CuFe0.25Ga0.75S2 in I-42d, disordered solid solution
functional: r2SCAN meta-GGA
theoretical density: 4.35 g/cc

Zr2Ti3VO2 in Imm2, -1.2% strain applied along the [010] axis
functional: r2SCAN meta-GGA
longest Zr–neighbour distance in the first coordination sphere: 2.320 Å
average transverse strain: 0.260 %

ordered Sr0.5Ca0.5Sn3 in P4/mmm
functional: r2SCAN meta-GGA
density of states at the Fermi level: 0.24 per eV per atom

La3CuGeS7 in P6_3, electrons as charge carriers
functional: r2SCAN + spin-orbit coupling
highest power factor normalised by the relaxation time at 300 K with a Seebeck coefficient of magnitude no less than 100 microvolts per K: 11 ×10¹⁰ W/(m K² s)

PdIn in Pm-3m
functional: vdW-DF-cx
longitudinal sound velocity: 4.09 km/s
transverse elastic wave velocity: 1.77 km/s
ΘD: 226 K

BaLaPd8B2 in P6/mmm
functional: r2SCAN meta-GGA
K0: 125 GPa

CaGaF6 in Fm-3m
functional: r2SCAN meta-GGA
CIELAB lightness L*: 11
colour parameter a*: -1
b* value: -16
CIELAB chroma C*: 16

LiNb3O8 in C2/c
functional: r2SCAN meta-GGA
average QTAIM charge of Li: 0.92 e
average QTAIM charge of Nb: 2.88 e
average QTAIM charge of O: -1.19 e